Formula, Space group, Functional, Result
WRu2Ni, No. 123, GGA-PBEsol, conventional cell volume (4 atoms) 52.57 Å³; volume per atom 13.14 Å³
Ge2S3Se, Imm2, GGA-PBEsol, volume of the unit cell 476.4 Å³; number of formula units Z 4